First-principles data

Formula & Functional & Remark & Index of refraction at 633 nm \\
\hline
glassy IGTO (In:Ga:Sn = 61:29:10) & r2SCAN with HSE06's shift & a learned potential made the glass & 2.068 \\
amorphous B50H23N19Si8 at 1.718 g/cm³ & r2SCAN with HSE06's shift & a learned potential made the glass; this method failed a lab check: refractive index & 2.430 \\
glassy zinc aluminum indium silicon oxide (Zn$_{0.55}$Al$_{0.26}$In$_{0.13}$Si$_{0.06}$O$_{1.255}$) & r2SCAN with HSE06's shift & a learned potential made the glass & 1.882 \\
glassy ITZO (Sn:Zn:In = 58:23:19) & r2SCAN with HSE06's shift & a learned potential made the glass & 2.089 \\
amorphous Si63C37 at 2.449 g/cm³ & r2SCAN with HSE06's shift & a learned potential made the glass; this method failed a lab check: refractive index & 3.081 \\
amorphous In53Sn33Ga14 oxide & r2SCAN with HSE06's shift & a learned potential made the glass & 2.094 \\
amorphous Sn68Al19Zn7Ga6 oxide & r2SCAN with HSE06's shift & a learned potential made the glass & 1.989 \\
amorphous Sn49In29Zn22 oxide & r2SCAN with HSE06's shift & a learned potential made the glass & 2.083 \\
glassy In-Ga-Al-O (cation ratio In:Ga:Al = 59:22:19) & r2SCAN with HSE06's shift & a learned potential made the glass & 1.980 \\
glassy SiN$_{0.299}$ (density 2.250 g/cm³) & r2SCAN with HSE06's shift & a learned potential made the glass; this method failed a lab check: refractive index & 3.604 \\